r²SCAN+rVV10 predicts that CoCuW2P4 in P-3m1 has a unit cell volume of 109.0 Å³ and a number of atoms in the cell of 8. r2SCAN meta-GGA predicts that LiMgPdSn-type MnFeCoSi has a unit cell volume (Z = 4) of 172.1 Å³.